CaCr4(PO4)4 (P1) by r²SCAN+U -> a-axis hole effective mass 3.6 m_0
UTe2Cl2 (C2/m) by r²SCAN+rVV10 -> m*h (5° off [101]) 0.78 m_0, m*h (7° off [10−1]) 0.96 m_0, effective hole mass parallel to b 23 m_0
Na2CaHfO4 (P2/m) by DFT (r2SCAN) -> effective hole mass parallel to b 0.75 m_0, a-axis hole effective mass 1.8 m_0, mh* (⊥ ab plane) 32 m_0
RaFe2S4 (I4/m) by DFT (r2SCAN) -> in-plane (ab) hole effective mass 5.0 m_0, m*h,∥c 0.84 m_0
CmIO5 (C2/c) by DFT (r2SCAN) -> hole effective mass at 7° from the a axis 2.6 m_0, effective hole mass parallel to b 5.8 m_0, hole effective mass mh* at 7° from the (001) normal 38 m_0
Sr2Cu(PO4)2 (C2/m) by DFT (r2SCAN) -> hole effective mass at 5° from the a axis 5.2 m_0, effective hole mass parallel to b 11 m_0, hole effective mass mh* at 5° from the (001) normal 31 m_0
Mg6ZnFeO8 (P4/mmm) by r²SCAN+U -> in-plane (ab) hole effective mass 23 m_0
YMnCrO5 (P21/c) by r²SCAN+U -> m*h (18° off [101]) 2.6 m_0, effective hole mass parallel to b 2.8 m_0, m*h (4° off [10−1]) 2.8 m_0
Rb2XeF8 (Imm2) by DFT (r2SCAN) -> a-axis hole effective mass 3.6 m_0, m*h,∥c 32 m_0, effective hole mass parallel to b 38 m_0
C4H16Cl4CuN2O2 (C2/c) by r²SCAN+rVV10 -> effective hole mass parallel to b 5.4 m_0, a-axis hole effective mass 7.1 m_0
LiBeInBr4 (P2_1/m) by r²SCAN+rVV10 -> hole effective mass mh* at 7° from the (001) normal 0.63 m_0, effective hole mass parallel to b 1.5 m_0, hole effective mass at 7° from the a axis 1.6 m_0
CaIBr (P2_1/m) by r²SCAN+rVV10 -> hole effective mass at 6° from the c axis 0.54 m_0, effective hole mass parallel to b 1.9 m_0, hole effective mass at 6 degrees from the direction perpendicular to the bc plane 4.4 m_0
FrRb2TaTe4 (I-42m) by r²SCAN+rVV10 -> in-plane (ab) hole effective mass 1.1 m_0, m*h,∥c 1.0 m_0
PbBi2O4 (C2/m) by r²SCAN+rVV10 -> effective hole mass parallel to b 0.78 m_0, m*h (36° off [101]) 1.9 m_0, m*h (21° off [10−1]) 7.7 m_0
MgCrTi(PO4)3 (R3c) by r²SCAN+U -> in-plane (ab) hole effective mass 6.1 m_0, m*h,∥c 9.4 m_0
CsTbS2 (P63/mmc) by r²SCAN+rVV10 -> in-plane (ab) hole effective mass 0.88 m_0, m*h,∥c 10 m_0
C2H3AgN6O2 (P21/c) by r²SCAN+rVV10 -> effective hole mass parallel to b 6.6 m_0, hole effective mass at 4° from the c axis 13 m_0
NaLi3MnH6 (R-3m) by DFT (r2SCAN) -> in-plane (ab) hole effective mass 42 m_0
Li2Ni5O10 (C2/m) by r²SCAN+U -> hole effective mass at 15° from the a axis 1.3 m_0, hole effective mass mh* at 15° from the (001) normal 6.3 m_0
Rb3TlCl6 (P21/c) by r²SCAN+rVV10 -> m*h,∥c 2.3 m_0, effective hole mass parallel to b 5.2 m_0, hole effective mass along a* 14 m_0
CdAu2Br4 (I-42m) by r²SCAN+rVV10 -> in-plane (ab) hole effective mass 1.2 m_0, m*h,∥c 2.0 m_0
KAcCr2O8 (P-3m1) by DFT (r2SCAN) -> in-plane (ab) hole effective mass 3.3 m_0, m*h,∥c 19 m_0
Rb4Pr3NpS8 (R-3m) by r²SCAN+rVV10 -> in-plane (ab) hole effective mass 1.6 m_0, m*h,∥c 29 m_0
C7H13Cl2Mo2NO6 (P-1) by r²SCAN+rVV10 -> m*h (12° off [111]) 21 m_0
Ca3Mg2Cu2Sb4 (P-3m1) by r²SCAN+rVV10 -> in-plane (ab) hole effective mass 0.15 m_0, m*h,∥c 2.4 m_0
BaBiPuO6 (P-31c) by DFT (r2SCAN) -> in-plane (ab) hole effective mass 3.2 m_0, m*h,∥c 4.9 m_0
Li4GaSbO6 (C2) by DFT (r2SCAN) -> hole effective mass mh* at 5° from the (001) normal 2.5 m_0, effective hole mass parallel to b 3.8 m_0, hole effective mass at 5° from the a axis 4.2 m_0
BaCaMnS3 (Cmcm) by r²SCAN+rVV10 -> m*h,∥c 1.6 m_0, effective hole mass parallel to b 4.9 m_0, a-axis hole effective mass 20 m_0
K2RaNb2O7 (I4/mmm) by DFT (r2SCAN) -> in-plane (ab) hole effective mass 1.5 m_0
Cs2TlHg2F7 (I4/mmm) by DFT (r2SCAN) -> in-plane (ab) hole effective mass 1.2 m_0
K3NaU3S8 (R-3m) by r²SCAN+rVV10 -> in-plane (ab) hole effective mass 5.3 m_0
Ba3Bi2O8 (R-3m) by DFT (r2SCAN) -> in-plane (ab) hole effective mass 4.2 m_0, m*h,∥c 0.74 m_0